According to DFT (r2SCAN), Zr₄Ir₃Pd (Pm) has a conventional cell volume of 148.2 Å³, a number of atoms in the cell of 8 and a volume per atom of 18.53 Å³. According to MACE-MPA-0 (machine-learned potential), Ca2PF (Pmmn) has a volume of the unit cell (8 atoms) of 172.3 Å³.